According to DFT-r2SCAN, monoclinic La2Mn2Ge2N in C2/m, #12 has a C11 of 174 GPa, a C12 of 32.7 GPa, a C13 of 37.0 GPa, a C22 of 167 GPa, a C23 of 66.2 GPa and a C33 of 132 GPa.

According to DFT-r2SCAN, orthorhombic Sc4GeS2 in Cmcm, #63 has a C44 of 42.3 GPa, a C55 of 54.5 GPa and a C66 of 80.6 GPa.

According to r2SCAN+rVV10, monoclinic Ca2GaBiP in P21/m, #11 (remark: elastically unstable) has a C11 of 53.5 GPa, a C12 of 25.5 GPa, a C13 of 30.9 GPa, a C22 of 91.2 GPa, a C23 of 20.5 GPa and a C33 of 57.6 GPa.

At the DFT-r2SCAN level, monoclinic Hf2NiSi in P21/m, #11 shows a C11 of 306 GPa, a C12 of 102 GPa, a C13 of 89.9 GPa, a C22 of 229 GPa, a C23 of 148 GPa and a C33 of 216 GPa.

According to DFT-r2SCAN, monoclinic Li3In(BO3)2 in P21/c, #14 has a C44 of 39.4 GPa, a C55 of 46.9 GPa, a C66 of 55.4 GPa, a C15 of -27.0 GPa, a C25 of -9.8 GPa and a C35 of -2.0 GPa.

At the DFT-r2SCAN level, tetragonal Hf2NiRuSb2 in I-42d, #122 shows a C11 of 254 GPa, a C12 of 96.0 GPa, a C13 of 95.7 GPa, a C33 of 251 GPa, a C44 of 75.2 GPa and a C66 of 74.8 GPa.

At the DFT-r2SCAN level, HfTi3Sb2As2 in P3m1 shows a C11 of 172 GPa, a C12 of 72.9 GPa, a C13 of 87.9 GPa, a C33 of 183 GPa, a C44 of 108 GPa and a C14 of -2.9 GPa.

According to DFT-r2SCAN, Co2Rh2Ir3 in C2/m has a C11 of 557 GPa, a C12 of 137 GPa, a C13 of 169 GPa, a C22 of 565 GPa, a C23 of 180 GPa and a C33 of 490 GPa.

At the DFT-r2SCAN level, Y2Si in C2/m shows a C11 of 90.7 GPa, a C12 of 40.4 GPa, a C13 of 33.4 GPa, a C22 of 114 GPa, a C23 of 41.6 GPa and a C33 of 133 GPa.

At the DFT-r2SCAN level, monoclinic magnesium dititanate in P21, #4 shows a C46 of 5.1 GPa.

At the DFT-r2SCAN level, monoclinic K2MnCr2S6 in C2/m, #12 shows a C46 of 9.0 GPa.

According to r2SCAN+rVV10 and r2SCAN, orthorhombic BaGeSe2 in Pmc21, #26 has a C44 of 20.7 GPa, a C55 of 26.0 GPa and a C66 of 34.4 GPa.

According to DFT-r2SCAN, orthorhombic Ti2Pd2Au in Cmcm, #63 has a C11 of 249 GPa, a C12 of 132 GPa, a C13 of 111 GPa, a C22 of 274 GPa, a C23 of 112 GPa and a C33 of 272 GPa.

At the DFT-r2SCAN level, cubic silica in I-43m, #217 shows a C11 of 61.6 GPa, a C12 of -1.4 GPa and a C44 of 20.2 GPa.

According to DFT-r2SCAN, monoclinic Mg2ScTaN4 in P2/m, #10 has a C44 of 157 GPa, a C55 of 121 GPa, a C66 of 144 GPa, a C15 of 28.3 GPa, a C25 of -28.5 GPa and a C35 of -31.5 GPa.

According to r2SCAN+rVV10 and r2SCAN, SnO in Pca21 has a C44 of 15.0 GPa, a C55 of 31.9 GPa and a C66 of 9.6 GPa.

According to r2SCAN+rVV10, monoclinic La4AsTeSe2 in P2/m, #10 has a C44 of 57.9 GPa, a C55 of 57.4 GPa, a C66 of 39.9 GPa, a C15 of -25.6 GPa, a C25 of 25.6 GPa and a C35 of 0.8 GPa.

At the r2SCAN+rVV10 level, tetragonal BiIn2Te4 in P4/nnc, #126 shows a C11 of 37.5 GPa, a C12 of 5.1 GPa, a C13 of 8.9 GPa, a C33 of 56.3 GPa, a C44 of 12.0 GPa and a C66 of 12.2 GPa.

At the DFT-r2SCAN level, orthorhombic ZrAsS in Immm, #71 shows a C44 of 59.8 GPa, a C55 of 82.4 GPa and a C66 of 55.1 GPa.

According to r2SCAN+rVV10, C14H12ClCoN11 in P21 has a C11 of 50.7 GPa, a C12 of 8.1 GPa, a C13 of 17.2 GPa, a C22 of 18.5 GPa, a C23 of 10.8 GPa and a C33 of 22.9 GPa.

At the DFT-r2SCAN level, monoclinic MnPd8Zn2 in C2/m, #12 shows a C44 of 75.5 GPa, a C55 of 31.9 GPa, a C66 of 78.6 GPa, a C15 of -22.1 GPa, a C25 of 5.2 GPa and a C35 of 16.3 GPa.

At the r2SCAN+rVV10 level, RbSO2Br in Pmmn shows a C11 of 42.5 GPa, a C12 of 2.4 GPa, a C13 of 8.2 GPa, a C22 of 26.9 GPa, a C23 of 12.5 GPa and a C33 of 27.5 GPa.

According to DFT-r2SCAN, orthorhombic ordered LaGa0.25Al0.75 in Pmm2, #25 has a C11 of 90.6 GPa, a C12 of 23.8 GPa, a C13 of 26.1 GPa, a C22 of 70.8 GPa, a C23 of 30.8 GPa and a C33 of 76.8 GPa.

At the DFT-r2SCAN level, monoclinic Ca2W2N5 in C2/m, #12 shows a C44 of 65.9 GPa, a C55 of 65.7 GPa, a C66 of 49.6 GPa, a C15 of 14.1 GPa, a C25 of 12.9 GPa and a C35 of -0.5 GPa.

According to DFT-r2SCAN, monoclinic AgSc(CO3)2 in C2/c, #15 has a C46 of -4.2 GPa.

According to DFT-r2SCAN, monoclinic Hf2IrGa in P21/m, #11 has a C44 of 108 GPa, a C55 of 58.1 GPa, a C66 of 103 GPa, a C15 of 36.3 GPa, a C25 of 1.4 GPa and a C35 of 7.3 GPa.

At the DFT-r2SCAN level, monoclinic Ca2WO5 in C2, #5 shows a C44 of 14.6 GPa, a C55 of 52.5 GPa, a C66 of 39.4 GPa, a C15 of -20.6 GPa, a C25 of 9.6 GPa and a C35 of -14.2 GPa.

At the DFT-r2SCAN level, Sr2Ag in C2/m shows a C44 of 12.3 GPa, a C55 of 10.9 GPa, a C66 of 9.6 GPa, a C15 of 0.6 GPa, a C25 of 0.3 GPa and a C35 of 5.5 GPa.

According to DFT-r2SCAN, Al2SbO6 in P42/mnm has a C11 of 300 GPa, a C12 of 204 GPa, a C13 of 125 GPa, a C33 of 485 GPa, a C44 of 109 GPa and a C66 of 192 GPa.

According to DFT-r2SCAN, La4Pd5Au2 in P2/m has a C11 of 126 GPa, a C12 of 66.7 GPa, a C13 of 75.3 GPa, a C22 of 126 GPa, a C23 of 69.0 GPa and a C33 of 129 GPa.

At the DFT-r2SCAN level, RhTi2Te4 in C2/m shows a C44 of 47.5 GPa, a C55 of 41.0 GPa, a C66 of 37.3 GPa, a C15 of -9.2 GPa, a C25 of 11.8 GPa and a C35 of 20.4 GPa.

According to r2SCAN+rVV10, monoclinic C2H10N2O12S4Zn3 in C2/c, #15 has a C46 of -0.5 GPa.